First-principles data

SrGeS3 in No. 14, (11-1) slab by r²SCAN+rVV10 (remark: perhaps lowered by a distortion) -> specific surface energy 0.6 J/m2
SnCdAg2Se2S2 in No. 5, (100) slab by r²SCAN+rVV10 (remark: may be polar) -> specific surface energy 0.9 J/m2
Sn4Zn in No. 68, (010) slab, 11.8 Å film by DFT (PBEsol) -> specific surface energy 0.5 J/m2
AlCuSi2As4 in No. 121, (110) slab by r2SCAN meta-GGA (remark: may be polar) -> specific surface energy 0.8 J/m2